Computed values

cubic NiAl(110) deposited on cubic BaNbO<sub>3</sub>(100), coincidence cell 3
functional: r2SCAN+rVV10
work of separation: 1.88 J/m²
shortest distance across: 2.11 Å
contact potential: 2.34 eV

Cmce BaB2Se6(001) on P-3m1 Sm2O2S(0001)
functional: r2SCAN+rVV10
work of separation: 0.43 J/m²
shortest distance across: 2.75 Å
interface dipole: 0.65 eV

orthorhombic NbB(010) deposited on tetragonal Ta<sub>5</sub>Si<sub>3</sub>(110)
functional: r2SCAN+rVV10
work of separation: 4.57 J/m²
shortest distance across: 2.47 Å
contact potential: -0.194 eV

chalcopyrite CuAlTe<sub>2</sub>(110) deposited on cubic CdSe(110)
functional: r2SCAN+rVV10
work of separation: 1.00 J/m²
shortest distance across: 2.40 Å
interface dipole: 0.07 eV

MgSiN<sub>2</sub>(010)/Pt(111) interface
functional: r2SCAN+rVV10
remark: this method failed its lab check
work of separation: 2.25 J/m²
work of adhesion (at most twice the metal's surface energy): 2.25 J/m²
contact angle: 86 degrees

trigonal CaZn<sub>2</sub>As<sub>2</sub>(0001) deposited on cubic HfO<sub>2</sub>(111)
functional: r2SCAN+rVV10
work of separation: 0.543 J/m²
shortest distance across: 2.04 Å
interface dipole: 0.832 eV

orthorhombic BaI<sub>2</sub>(101) deposited on monoclinic InTaO<sub>4</sub>(010)
functional: r2SCAN+rVV10
work of separation: 0.633 J/m²
shortest distance across: 2.64 Å
interface dipole: -0.704 eV

KCl(001)/W(110) interface
functional: r2SCAN+rVV10
remark: this method failed a lab check: a work of adhesion's change between two substrates
work of separation: 0.43 J/m²
work of adhesion (at most twice the metal's surface energy): 0.43 J/m²
contact angle: 153 degrees

hexagonal Sr(10-11) deposited on trigonal CaZn<sub>2</sub>As<sub>2</sub>(10-11)
functional: r2SCAN+rVV10
remark: this method failed a lab check: work of separation
work of separation: 1.37 J/m²

hexagonal Ti(10-11) deposited on tetragonal PbTiO<sub>3</sub>(100)
functional: r2SCAN+rVV10
remark: this method failed a lab check: work of separation
work of separation: 3.46 J/m²

Ca(111) on YB2(10−11) (aluminium diboride structure)
functional: r2SCAN+rVV10
work of separation: 1.68 J/m²
work of adhesion (at most twice the metal's surface energy): 1.12 J/m²
contact angle: 0 degrees
spacing: 2.26 Å

I41/amd Sn(100) on P-3m1 Ge2Sb2Te5(0001)
functional: r2SCAN+rVV10
remark: this method failed a lab check: work of separation
work of separation: 0.447 J/m²

cubic Ar(110) deposited on ferroelectric orthorhombic ZrO<sub>2</sub>(100), coincidence cell 4
functional: r2SCAN+rVV10
work of separation: 0.175 J/m²
shortest distance across: 3.38 Å
interface dipole: -0.327 eV

body-centered tetragonal In(110) deposited on hexagonal PtSn(10-10)
functional: r2SCAN+rVV10
work of separation: 1.54 J/m²
shortest distance across: 2.70 Å
contact potential: -0.351 eV

cubic NaBr(110) deposited on orthorhombic RbO(001)
functional: r2SCAN+rVV10
work of separation: 0.206 J/m²
shortest distance across: 3.66 Å
interface dipole: 0.702 eV

orthorhombic SiSe<sub>2</sub>(100) deposited on tetragonal La<sub>2</sub>Pd<sub>2</sub>O<sub>5</sub>(110)
functional: r2SCAN+rVV10
work of separation: 0.490 J/m²
shortest distance across: 2.99 Å
interface dipole: 1.38 eV

Pnma YScO3(001) on F-43m BAs(110)
functional: r2SCAN+rVV10
work of separation: 2.45 J/m²
shortest distance across: 1.43 Å
interface dipole: -3.44 eV

rhombohedral AlF<sub>3</sub>(01-12) deposited on cubic Lu<sub>2</sub>Ti<sub>2</sub>O<sub>7</sub>(100)
functional: r2SCAN+rVV10
work of separation: 1.49 J/m²
shortest distance across: 1.76 Å
interface dipole: 1.57 eV

Si-terminated Ti<sub>3</sub>SiC<sub>2</sub>(0001)/Ga(010) interface
functional: r2SCAN+rVV10
work of separation: 2.23 J/m²
work of adhesion (at most twice the metal's surface energy): 2.23 J/m²
contact angle: 47 degrees
spacing: 2.23 Å

C15 MgCu<sub>2</sub>(110) deposited on α-Ga(111)
functional: r2SCAN+rVV10
work of separation: 2.54 J/m²
shortest distance across: 2.41 Å
contact potential: -0.17 eV

orthorhombic TiSi(001) deposited on orthorhombic PdGe(111)
functional: r2SCAN+rVV10
work of separation: 2.84 J/m²
shortest distance across: 2.35 Å
contact potential: -0.535 eV

cubic TiC(100) deposited on orthorhombic BaZnOS(010)
functional: r2SCAN+rVV10
remark: this method failed a lab check: work of separation
work of separation: 0.520 J/m²

Pb-terminated PbTiO<sub>3</sub>(100)/Mg(0001) interface
functional: r2SCAN+rVV10
remark: this method failed its lab check
work of separation: 0.74 J/m²
work of adhesion (at most twice the metal's surface energy): 0.74 J/m²
contact angle: 83 degrees

cubic AlAs(110) deposited on NaCl-type LuN(100)
functional: r2SCAN+rVV10
work of separation: 0.799 J/m²
shortest distance across: 1.95 Å
interface dipole: 2.13 eV

rhombohedral Ga<sub>2</sub>O<sub>3</sub>(0001) deposited on orthorhombic LaAsTe(100)
functional: r2SCAN+rVV10
work of separation: 1.44 J/m²
shortest distance across: 2.42 Å
interface dipole: 1.07 eV

trigonal Li<sub>2</sub>ZrF<sub>6</sub>(10-10) deposited on trigonal La<sub>2</sub>O<sub>3</sub>(0001)
functional: r2SCAN+rVV10
work of separation: 0.53 J/m²
shortest distance across: 1.90 Å
interface dipole: -0.12 eV

cubic YPd<sub>3</sub>(100) deposited on fcc Rh(100)
functional: r2SCAN+rVV10
work of separation: 3.81 J/m²
shortest distance across: 2.59 Å
contact potential: -1.41 eV

marcasite-type NiSb<sub>2</sub>(110) deposited on α-Ta(110)
functional: r2SCAN+rVV10
work of separation: 3.39 J/m²
shortest distance across: 2.60 Å
contact potential: -0.215 eV

trigonal TiS<sub>2</sub>(0001) deposited on hexagonal ScAl<sub>3</sub>C<sub>3</sub>(0001)
functional: r2SCAN+rVV10
work of separation: 1.92 J/m²
shortest distance across: 2.70 Å

hexagonal Sc<sub>5</sub>Si<sub>3</sub>(10-10) deposited on hexagonal ZnO(11-20)
functional: r2SCAN+rVV10
remark: this method failed a lab check: work of separation
work of separation: 3.30 J/m²

Pm-3n Nb3Te(110) on F-43m AlP(110)
functional: r2SCAN+rVV10
remark: this method failed a lab check: work of separation
work of separation: 3.60 J/m²

TaN(11-20) [P-6m2] deposited on trigonal ZrS<sub>2</sub>(0001)
functional: r2SCAN+rVV10
remark: this method failed a lab check: work of separation
work of separation: 1.56 J/m²